Ge4STe3 (space group R3m) was studied in MACE-MPA-0 (machine-learned potential), where its unit-cell volume (hexagonal axes, 24 atoms) equals 640.5 Å³ and its volume per atom equals 26.69 Å³.
tetragonal Cs₂Mg₂AsSb (space group P4mm) was studied in DFT-LDA, where its unit-cell volume equals 186.7 Å³ and its number of formula units Z equals 1.
cubic MgMo₅Se₈ (magnesium molybdenum selenide) (space group F4̄3m) was studied in AM05, where its unit-cell volume equals 1180 Å³, its number of atoms in the cell equals 56 and its volume per atom equals 21.07 Å³.
orthorhombic Ti₅Ge (titanium germanide) (space group Cmcm) was studied in DFT (r2SCAN), where its unit-cell volume equals 788.6 Å³ and its number of formula units Z equals 8.